Calculated properties

When Si_Hf–O_i in o-HfO2 (Pca2_1) is calculated with HSE (remark: shallow levels aren't counted), the highest charge state in which the defect is stable is 2 e.
We ran PBEsol on HSE06 bands with spin–orbit coupling on BeZn3S4 (I-42m) and found that its electron mobility (directional average, 300 K) is 357.8 cm²/(V s), its ab-plane electron mobility μe at room temperature is 363.6 cm²/(V s), its c-axis electron mobility at room temperature is 346.2 cm²/(V s), its direction-averaged hole drift mobility at room temperature is 46.02 cm²/(V s), its in-plane (ab) hole mobility at room temperature is 46.91 cm²/(V s) and its 300 K hole mobility along the crystallographic c axis is 44.25 cm²/(V s).
We ran vdW-DF-C09 on Hf2ZrSnSe8 (C2/m) and found that its density of electronic states g(E) within roughly 0.4 eV on either side of the Fermi level is 0.215 states/eV per atom.
We ran r2SCAN+U on ZnMn2GeO6 (R3) and found that its elastic constant C15 is 1.1 GPa.